r2SCAN meta-GGA predicts that cobalt nickel arsenide (CoNiAs<sub>2</sub>) (P-3m1, #164) (remark: the magnetic order is undecided) has a maximum local magnetic moment of 0.38 μ_B, a magnetization of 0.00 T, an absolute spin polarisation at the Fermi level of 0.00 % and an energy of the lowest non-ferromagnetic order relative to the ferromagnetic state of -4 meV per magnetic atom.